| Compound | Space group | Case | Theory | Result |
|---|---|---|---|---|
| LiSb5S8 | P-1 | - | a learned potential, harmonic, on a structure that the potential relaxed and DFT didn't | MLIP highest zone-center phonon frequency without the non-analytical correction 416 cm⁻¹ |
| SnO2 | - | slab model of the (001) surface, ~8 Å thick, outermost Sn replaced by Nb | PBEsol | E_vac − E_F 3.7 eV |